Simulation summary

rMS-RPBEl run on InP, (110) film, about 10 Å thick, with Sb for the outermost P finished: conduction band minimum below the vacuum level = 3.76 eV
r²SCAN+rVV10 run on (0 0 1)-oriented monoclinic diselenium pentoxide surface [P2₁/c, #14], outermost layer O, subsurface O and Se, from the bulk band edges finished: conduction band minimum below the vacuum level = 4.72 eV
PBEsol run on (1 1 0)-oriented tetragonal HgZnTe₂ surface [I4̄2d, #122], 13.4 Å thick finished: conduction band minimum below the vacuum level = 4.12 eV
HSE06 run on BeZnSn2As4 [I-42m], (001) surface, ending in half a plane of BeZn over 2 As, from the bulk band edges finished: conduction band minimum below the vacuum level = 4.57 eV
LDA run on cadmium diiodide, two-dimensional structure finished: conduction band minimum below the vacuum level = 4.01 eV
HSE06+D3 run on monoclinic Pt₂S₃Se [Cm, #8], two-dimensional structure, number of layers: 1 (remark: doubtful) finished: conduction band minimum below the vacuum level = 4.48 eV